Computed values

* tetragonal AgTaF6(110) grown on cubic PbTiO3(110): r2SCAN+rVV10 with HSE06 band edges valence-band edge of AgTaF6 above that of PbTiO3 -0.84 eV, conduction-band edge of AgTaF6 above that of PbTiO3 1.65 eV
* orthorhombic InS(100) grown on cubic TlBr(110): r2SCAN+rVV10 with HSE06 band edges valence-band edge of InS above that of TlBr -1.48 eV, conduction-band edge of InS above that of TlBr -1.44 eV
* Pnma GdAlO3(100) on P2/c Lu2WO6(001): r2SCAN+rVV10 with HSE06 band edges (remark: 4f levels left out) valence-band edge of GdAlO3 above that of Lu2WO6 -0.14 eV, conduction-band edge of GdAlO3 above that of Lu2WO6 1.95 eV
* orthorhombic TaVO5(101) grown on tetragonal GeO2(100): r2SCAN+rVV10 with HSE06 band edges valence-band edge of TaVO5 above that of GeO2 -1.03 eV, conduction-band edge of TaVO5 above that of GeO2 -1.28 eV
* cubic GaP(111)A grown on cubic GaAs(111)B, lattice match 4: r2SCAN+rVV10 with dielectric-dependent hybrid r2SCAN band edges (remark: not checked against measurements) valence-band edge of GaP above that of GaAs -0.49 eV, conduction-band edge of GaP above that of GaAs 0.47 eV
* tetragonal FeF2(101) grown on TiO2(101) [P42/mnm], lattice match 2: r2SCAN+rVV10 with HSE06 band edges valence-band edge of FeF2 above that of TiO2 1.26 eV, conduction-band edge of FeF2 above that of TiO2 1.59 eV
* Pm-3m BaSnO3(110) on Fm-3m HfO2(110): r2SCAN+rVV10 with HSE06 band edges valence-band edge of BaSnO3 above that of HfO2 -0.538 eV, conduction-band edge of BaSnO3 above that of HfO2 -3.39 eV
* cubic ZnSe(110) grown on orthorhombic LaGaO3(100): r2SCAN+rVV10 with HSE06 band edges valence-band edge of ZnSe above that of LaGaO3 2.71 eV, conduction-band edge of ZnSe above that of LaGaO3 -0.453 eV
* R-3c MgCO3(10-14) on R-3c AlF3(10-14): r2SCAN+rVV10 with HSE06 band edges valence-band edge of MgCO3 above that of AlF3 1.82 eV, conduction-band edge of MgCO3 above that of AlF3 -1.77 eV
* rhombohedral MgPdF6(01-12) grown on hexagonal AlN(11-20): r2SCAN+rVV10 with HSE06 band edges valence-band edge of MgPdF6 above that of AlN -1.85 eV, conduction-band edge of MgPdF6 above that of AlN -3.26 eV
* tetragonal ZnSnSb2(110) grown on cubic AgI(110): r2SCAN+rVV10 with HSE06 band edges (remark: not checked against measurements) valence-band edge of ZnSnSb2 above that of AgI 1.13 eV, conduction-band edge of ZnSnSb2 above that of AgI -0.78 eV
* I4/mcm KN3(112) on Cmcm KCuO2(010): r2SCAN+rVV10 with HSE06 band edges valence-band edge of KN3 above that of KCuO2 0.865 eV, conduction-band edge of KN3 above that of KCuO2 3.44 eV
* rhombohedral ZnPdF6(01-12) grown on rhombohedral InGaZnO4(11-20): r2SCAN+rVV10 with HSE06 band edges valence-band edge of ZnPdF6 above that of InGaZnO4 -2.56 eV, conduction-band edge of ZnPdF6 above that of InGaZnO4 -1.65 eV
* tetragonal CuAlSe2(110) grown on rhombohedral BiAlO3(11-20): r2SCAN+rVV10 with HSE06 band edges valence-band edge of CuAlSe2 above that of BiAlO3 2.54 eV
* cubic KF(100) grown on hexagonal MoS2(0001): r2SCAN+rVV10 with HSE06 band edges valence-band edge of KF above that of MoS2 -2.37 eV, conduction-band edge of KF above that of MoS2 4.59 eV
* cubic NaCl(100) grown on trigonal Ho2O2Se(01-11): r2SCAN+rVV10 with HSE06 band edges (remark: 4f levels left out) valence-band edge of NaCl above that of Ho2O2Se -2.98 eV, conduction-band edge of NaCl above that of Ho2O2Se 0.740 eV
* orthorhombic YAlO3(001) grown on cubic La2Zr2O7(110): r2SCAN+rVV10 with HSE06 band edges valence-band edge of YAlO3 above that of La2Zr2O7 -0.457 eV, conduction-band edge of YAlO3 above that of La2Zr2O7 1.35 eV
* cubic LiZnP(110) grown on cubic BP(110): r2SCAN+rVV10 with HSE06 band edges valence-band edge of LiZnP above that of BP -0.04 eV, conduction-band edge of LiZnP above that of BP -0.14 eV
* cubic CsPbBr3(110) grown on cubic Cu2O(110): r2SCAN+rVV10 with HSE06 band edges valence-band edge of CsPbBr3 above that of Cu2O 0.627 eV, conduction-band edge of CsPbBr3 above that of Cu2O -0.303 eV
* hexagonal BeO(10-10) grown on orthorhombic Sr2Sn(101): r2SCAN+rVV10 with HSE06 band edges valence-band edge of BeO above that of Sr2Sn -5.19 eV, conduction-band edge of BeO above that of Sr2Sn 3.88 eV
* rhombohedral MoS2(0001) grown on cubic SrTiO3(100): r2SCAN+rVV10 with HSE06 band edges valence-band edge of MoS2 above that of SrTiO3 1.16 eV, conduction-band edge of MoS2 above that of SrTiO3 -0.765 eV
* tetragonal ZrO2(100) grown on cubic CdTe(110): r2SCAN+rVV10 with HSE06 band edges valence-band edge of ZrO2 above that of CdTe -2.41 eV, conduction-band edge of ZrO2 above that of CdTe 1.99 eV
* tetragonal CdSnAs2(110) grown on tetragonal InGaAs2(100) [zincblende (110)]: r2SCAN+rVV10 with dielectric-dependent hybrid r2SCAN band edges (remark: not checked against measurements) valence-band edge of CdSnAs2 above that of InGaAs2 0.01 eV, conduction-band edge of CdSnAs2 above that of InGaAs2 -0.40 eV
* R3c LiNbO3(11-20) on I4/mmm Ba2ZrS4(101): r2SCAN+rVV10 with HSE06 band edges valence-band edge of LiNbO3 above that of Ba2ZrS4 -2.60 eV, conduction-band edge of LiNbO3 above that of Ba2ZrS4 1.07 eV
* trigonal MgI2(0001) grown on orthorhombic LaCrO3(110): r2SCAN+rVV10 with HSE06 band edges valence-band edge of MgI2 above that of LaCrO3 -0.965 eV, conduction-band edge of MgI2 above that of LaCrO3 -1.23 eV
* tetragonal LaOF(100) grown on cubic BaSnO3(100), lattice match 4: r2SCAN+rVV10 with HSE06 band edges valence-band edge of LaOF above that of BaSnO3 -0.180 eV, conduction-band edge of LaOF above that of BaSnO3 3.63 eV
* orthorhombic YF3(010) grown on orthorhombic Zn2SnO4(100) [spinel (110)]: r2SCAN+rVV10 with HSE06 band edges valence-band edge of YF3 above that of Zn2SnO4 -3.22 eV, conduction-band edge of YF3 above that of Zn2SnO4 4.28 eV
* F-43m AlP(111)A on F-43m AlAs(111)B, fit 4: r2SCAN+rVV10 with dielectric-dependent hybrid r2SCAN band edges (remark: not checked against measurements) valence-band edge of AlP above that of AlAs -0.71 eV, conduction-band edge of AlP above that of AlAs -0.40 eV
* cubic RbCl(110) grown on tetragonal CuAlS2(110): r2SCAN+rVV10 with HSE06 band edges valence-band edge of RbCl above that of CuAlS2 -2.10 eV, conduction-band edge of RbCl above that of CuAlS2 1.05 eV
* GaSe(0001) [P-6m2] grown on monoclinic AlNbO4(20-1): r2SCAN+rVV10 with HSE06 band edges valence-band edge of GaSe above that of AlNbO4 1.51 eV, conduction-band edge of GaSe above that of AlNbO4 -1.82 eV
* SiC(110) [F-43m] grown on tetragonal CuAlTe2(110): r2SCAN+rVV10 with HSE06 band edges valence-band edge of SiC above that of CuAlTe2 -0.841 eV, conduction-band edge of SiC above that of CuAlTe2 -0.728 eV
* orthorhombic NaMgF3(010) grown on orthorhombic Bi2TeO5(100): r2SCAN+rVV10 with HSE06 band edges valence-band edge of NaMgF3 above that of Bi2TeO5 -3.11 eV, conduction-band edge of NaMgF3 above that of Bi2TeO5 3.41 eV